Computed values

1. RbCl$_{3}$ (P6$_{2}$22, hexagonal): DFT (r2SCAN) density 2.52 g/cm³, energy above competing phases 116 meV/atom, cohesive energy 2.26 eV/atom
2. Fe$_{2}$LuGeC (Cmcm, orthorhombic): DFT (PBE) volume 13 Å³ per atom
3. ordered WSe$_{1.5}$S$_{0.5}$ (P$\bar{6}$m2, hexagonal): r²SCAN with spin-orbit coupling spin splitting at the valence edge in r2SCAN 463 meV, spin splitting at the conduction edge in r2SCAN 62 meV, valley splitting of the valence edge in r2SCAN 463 meV
4. rock-salt TlCl (Fm$\bar{3}$m, cubic), neutral Cl-site vacancy, Cl-rich limit: r²SCAN+rVV10 defect formation energy 3.5 eV